Computed values

Task: estimate the DFT (r2SCAN) result for Bi-for-Ge/Si substitution at the NiSi0.5Ge0.5(010)/Si0.5Ge0.5(001) heterointerface (2D concentration of 1.62×10¹⁴ atoms per cm²) (remark: an idealized interface; this method failed its lab check).
Answer: substitutional impurity energy on the silicon site in the bulk region of Si0.5Ge0.5, referenced to the principal interface site 0.99 eV, substitutional impurity energy on the germanium site in the bulk region of Si0.5Ge0.5, referenced to the principal interface site 0.96 eV, dopant energy when replacing silicon in the seventh atomic layer on the Si0.5Ge0.5 side, referenced to the principal interface site 0.85 eV, E(Ge site, Si0.5Ge0.5 atomic layer 3) − E(main interface site) 0.40 eV, site energy when replacing silicon in the second atomic layer of Si0.5Ge0.5, with the main interface site taken as zero 0.22 eV and site energy when replacing germanium in the second atomic layer of Si0.5Ge0.5, with the main interface site taken as zero 0.20 eV

Q: What does hybrid DFT (HSE06) give for Ge on (001)-oriented Si0.25Ge0.75 with Bi occupying Ge or Si lattice sites at the interface (2D concentration of 1.59×10¹⁴ atoms per cm²) (remark: the alloy is an ordered stand-in)?
A: The substitutional impurity energy on the germanium site in the bulk region of Si0.25Ge0.75, referenced to the principal interface site is 0.00 eV, the E(Ge site, Si0.25Ge0.75 atomic layer 3) − E(main interface site) is 0.00 eV, the total energy with the impurity replacing Ge in the first atomic layer of Ge minus that with it at the main interface site is 0.00 eV and the substitutional impurity energy in the bulk of the germanium, referenced to the principal interfacial site is 0.01 eV.

Q: What does hybrid DFT (HSE06) give for Ga in place of Ge or Si at the interface of Ge on Si0.25Ge0.75(001) (1.59×10¹⁴ per cm²) (remark: the alloy is an ordered stand-in)?
A: The substitutional impurity energy on the silicon site in the bulk region of Si0.25Ge0.75, referenced to the principal interface site is 0.10 eV, the total energy with the impurity replacing Ge in the first atomic layer of Ge minus that with it at the main interface site is 0.01 eV, the energy at the substitutional site in the second Ge atomic layer relative to the main interface site is 0.00 eV and the substitutional impurity energy in the bulk of the germanium, referenced to the principal interfacial site is -0.04 eV.

Task: estimate the DFT (r2SCAN) result for As-for-Si substitution at the graded interface of SiO2 with (111)-oriented Si (2D concentration of 1.95×10¹⁴ atoms per cm²) (remark: a nearly equal site gives another shift; energies inside the oxide are probably several eV too high; an idealized interface; this method failed its lab check).
Answer: substitutional impurity energy on the oxygen site in the bulk region of SiO2, referenced to the principal interface site 0.87 eV

Task: estimate the DFT (r2SCAN) result for As in place of Ge or Si at the interface of PtSi(110) on Si0.5Ge0.5(111) (1.25×10¹⁴ per cm²) (remark: a nearly equal site gives another shift; a lone dopant may differ; an idealized interface; this method failed its lab check).
Answer: substitutional impurity energy on the germanium site in the bulk region of Si0.5Ge0.5, referenced to the principal interface site 0.88 eV, substitutional impurity energy on the silicon site in the bulk region of Si0.5Ge0.5, referenced to the principal interface site 0.93 eV, energy at the Ge site in the sixth atomic layer of Si0.5Ge0.5 relative to the main interface site 0.65 eV, E(Ge site, Si0.5Ge0.5 atomic layer 3) − E(main interface site) 0.33 eV, impurity energy on the Si sublattice in the first atomic plane of Si0.5Ge0.5, referenced to the principal interfacial site 0.02 eV and impurity energy on the Ge sublattice in the first atomic plane of Si0.5Ge0.5, referenced to the principal interfacial site 0.00 eV

Q: What does DFT (r2SCAN) give for C in place of Ge at the interface of GaAs on Ge(001) (1.55×10¹⁴ per cm²)?
A: The substitutional impurity energy in the bulk of the germanium, referenced to the principal interfacial site is 0.33 eV, the substitutional impurity energy in the seventh atomic plane of germanium, referenced to the principal interface site is 0.33 eV, the solute energy relative to the main interface site (Ge site, third atomic layer on the Ge side) is 0.37 eV, the energy at the substitutional site in the second Ge atomic layer relative to the main interface site is 0.00 eV and the total energy with the impurity replacing Ge in the first atomic layer of Ge minus that with it at the main interface site is 0.86 eV.

Task: estimate the hybrid DFT (HSE06) result for Se in place of Si at the interface of Al(001) on Si(001) (1.69×10¹⁴ per cm²) (remark: the contact is strongly strained; an idealized interface; the same calculation in r2SCAN failed its lab check).
Answer: substitutional impurity energy in the bulk of the silicon, referenced to the principal interfacial site 2.60 eV, solute energy relative to the main interface site (Si site, third atomic layer on the Si side) 1.71 eV and total energy with the impurity replacing Si in the first atomic layer of Si minus that with it at the main interface site 0.00 eV